Simulation summary

At the GGA-PBEsol level, AuScO2 in P63/mmc shows a unit cell volume of 108.4 Å³, a number of atoms in the cell of 8 and a volume per atom of 13.55 Å³.

At the r2SCAN+U level, BiCoF6 in P-1 shows a unit cell volume (Z = 1) of 117.3 Å³.